MACE-MPA-0 (machine-learned potential) run on Ta2Zn3Pt3 (Pmc21), 2 + 2 superlattice finished: Hill shear modulus = 30.78 GPa, E_Hill = 86.03 GPa, Poisson's ratio (Voigt–Reuss–Hill average) = 0.397, polycrystalline longitudinal elastic wave velocity vl = 3.469 km s⁻¹, transverse elastic wave velocity in the polycrystal = 1.431 km s⁻¹, Debye temperature from elastic constants = 192.2 K
r²SCAN with HSE06 band edges run on Pt₅Ga₃ in contact with AlGaSb₂(110) (remark: this method failed its lab check) finished: ΦBn = 0.53 eV, ΦBp = 0.32 eV
r²SCAN+U run on CoFeGe2O6 (C2/c), at 300 K finished: a-axis phonon thermal conductivity κph = 6.8 W/m·K, κL along b = 6.6 W/m·K, lattice thermal conductivity along the c axis = 10 W/m·K
r²SCAN+rVV10 run on SrFeGe (P4/nmm) finished: main component Vzz of the EFG tensor at Ge = 1.95 ×10²¹ V/m², Ge-site field-gradient asymmetry parameter = 0.01, Ge NQCC (absolute value) = 9.22 MHz, highest ν_NQR(Ge) = 1.54 MHz
MACE-MPA-0 (machine-learned potential) run on rhombohedral GaAl₃P₃Bi (R3m, #160) (remark: without LO-TO splitting) finished: highest Γ-point phonon frequency = 387 cm⁻¹
r²SCAN+rVV10 and r²SCAN run on SrBi4S7 (Cm) finished: position of the strongest Raman peak = 198 cm⁻¹, Raman peak area percent (strongest line) = 14, scattering efficiency of the strongest Raman-active phonon = 3400 ×10⁻⁹ per cm per sr, Raman scattering efficiency dS/dΩ summed over all modes = 24000 ×10⁻⁹ per cm per sr, mean ε∞ = 9.86
r2SCAN meta-GGA run on orthorhombic CsGd₂F₇ (cesium gadolinium fluoride) (Cmmm, #65) finished: hull distance = 27 meV per atom, cohesion energy = 5.60 eV/atom, density = 5.17 g/cm3
r²SCAN with spin–orbit coupling run on hexagonal intermetallic YMg₁₄Mn (P-6m2, #187) finished: orbital moment μL of Y for spins parallel to the c axis = -0.002 μ_B
r2SCAN meta-GGA run on Cs2Au2Hg (I4/mmm), (110) surface finished: surface energy γ = 0.06 J/m2
r²SCAN+rVV10 run on tetragonal Sr₂Rh₂GeSi (P4mm, #99) (remark: metallic, and in good metals electrons carry most of the heat) finished: charge-carrier thermal conductivity LσT at 300 K calculated with r²SCAN = 31 W/m·K, Pugh ratio (K/G) = 1.26, longitudinal acoustic velocity = 3.87 km s⁻¹, transverse speed of sound = 2.40 km s⁻¹, average speed of sound = 2.65 km s⁻¹, θ_Debye = 271 K, theoretical minimum κL = 0.57 W/m·K
r2SCAN meta-GGA run on cubic intermetallic Ce₃Ga (Pm-3m, #221) finished: number of electrons in occupied 4p states per Ga atom = 2.0, occupied Ga 4p band center relative to the Fermi level = -1.33 eV
r²SCAN+rVV10 run on triclinic C₂H₉N₄NaO₃S (P-1, #2) finished: 24 component of the elastic stiffness tensor in Voigt notation = 1.3 GPa, 25 component of the elastic stiffness tensor in Voigt notation = 2.3 GPa, 26 component of the elastic stiffness tensor in Voigt notation = -2.1 GPa, 34 component of the elastic stiffness tensor in Voigt notation = 0.8 GPa, 35 component of the elastic stiffness tensor in Voigt notation = 5.8 GPa, 36 component of the elastic stiffness tensor in Voigt notation = 0.2 GPa
r²SCAN+rVV10 run on orthorhombic La₂PS (Pmmn, #59) finished: interband contribution to ε2 at 0.5 eV = 5.5, interband contribution to ε2 at 0.75 eV = 1.5, interband contribution to ε2 at 1 eV = 0.57, interband contribution to ε2 at 1.25 eV = 0.30, interband contribution to ε2 at 1.5 eV = 0.25, interband contribution to ε2 at 2 eV = 1.1
r2SCAN meta-GGA run on V12Zn3Al (Pmmm) finished: theoretical band gap = 0.00 eV
DFT (PBEsol) run on chalcopyrite silver aluminum telluride finished: Hill shear modulus = 17.55 GPa, E_Hill = 47.15 GPa, elastic tensor component C11 = 66.14 GPa, elastic tensor component C12 = 42.26 GPa, elastic tensor component C13 = 42.94 GPa, elastic tensor component C33 = 62.72 GPa
r2SCAN meta-GGA run on rhombohedral zinc oxide (ZnO) (R3m, #160), T = 300 K finished: median phonon MFP for thermal transport = 110 nm, κ-weighted median phonon speed = 2.8 km s⁻¹, median lifetime of heat-carrying phonons = 40 ps
r²SCAN+rVV10 shifted to the HSE06 gap run on Sr3Si2As4 (C2/c) finished: refractive index at 589 nm for light polarized almost perpendicular to the bc plane = 3.42, refractive index (589 nm, 3° from c) = 3.60, b-axis refractive index at 589 nm = 3.80
r²SCAN+U run on orthorhombic BaCr₂O₄ (barium chromium oxide) (Pmmn, #59) finished: shear elastic modulus = 50.9 GPa, tensile modulus = 135 GPa, Poisson's coefficient ν = 0.33, density = 5.37 g/cm3, bulk modulus −V(∂P/∂V) = 128 GPa, universal anisotropy index A^U = 3.1 [measured: BaCr2O4 (orthorhombic): density 4.9 g/cm³]
r2SCAN meta-GGA run on tetragonal intermetallic NiIr₃ (P4/mmm, #123) finished: DOS at the Fermi level = 0.95 per eV per atom
HSE06 hybrid DFT run on tetragonal intermetallic Mg₂Nb₂Ti (I4/mmm, #139) (remark: without LO-TO splitting) finished: highest Γ-point phonon frequency = 253 cm⁻¹
r2SCAN meta-GGA run on cubic intermetallic Cr₃Co (Pm-3n, #223), -0.8% uniaxial strain parallel to [001] (remark: doubtful) finished: average volume per atom = 11.1 Å³/atom
r2SCAN meta-GGA run on VZn15 (P-6m2) finished: partial DOS of V 3d states at EF per eV and V atom = 0.97, partial DOS of Zn 3d states at EF per eV and Zn atom = 0.007
r2SCAN meta-GGA run on Ti5WCu4 (P4/mmm) finished: electronic density of states near the Fermi level (within about 0.2 eV) = 0.729 states/eV per atom, electron spin polarization in an energy window around EF = -3.71 %, largest atomic spin magnetic moment = 0.751 μ_B
r2SCAN meta-GGA run on monoclinic UFeH₆ (uranium iron hydride) (C2/m, #12) finished: effective density of states in the valence band at 300 K = 6.2e+20 per cm³, energy separation to the next valence band of the same spin = 0.04 eV, absolute energy difference between the majority- and minority-spin VBMs = 0.85 eV
DFT (PBEsol) run on monoclinic intermetallic Cr₃W₂ (C2/m, #12) (remark: without LO-TO splitting) finished: highest Γ-point phonon frequency = 309 cm⁻¹
GW (G₀W₀@r²SCAN) run on orthorhombic TiP₂S₆ (Fdd2, #43) finished: theoretical smallest valence-to-conduction band separation at the same k-point = 2.64 eV, VBM quasiparticle weight Z = 0.73, QP renormalization factor Z_CBM = 0.68
DFT (PBEsol) run on orthorhombic SrSnSSe (Pmm2, #25) finished: Hill shear modulus = 21.99 GPa, E_Hill = 56.52 GPa, Poisson's ratio (Voigt–Reuss–Hill average) = 0.285, polycrystalline longitudinal elastic wave velocity vl = 3.885 km s⁻¹, transverse elastic wave velocity in the polycrystal = 2.131 km s⁻¹
HSE06 with spin–orbit coupling run on LiBaP (P63/mmc) finished: intrinsic a-axis conductivity per unit relaxation time (σa/τ) at T = 900 K = 0.00039 ×10¹⁸ per Ω m s, conductivity-to-relaxation-time ratio (undoped, c direction, 900 K) = 0.00033 ×10¹⁸ per Ω m s
DFT (PBEsol) run on tetragonal intermetallic Fe₆BeGa (I4₁/amd, #141) finished: formation energy = -0.05 eV/atom
MS-PBEl run on Ag2CdGeTe4 (I-4) (remark: doubtful: the gap is so narrow that the bands may be crossed or inverted) finished: theoretical band gap = 0.04 eV
r2SCAN meta-GGA run on orthorhombic GdPd₂Si (gadolinium palladium silicide) (Pnma, #62) finished: formation energy = -0.96 eV/atom
rigid-ion Morse (force field) run on rhombohedral Zn₂ZrTiO₆ (zinc zirconium titanium oxide) (R3, #146) finished: average volume per atom = 10.8 Å³/atom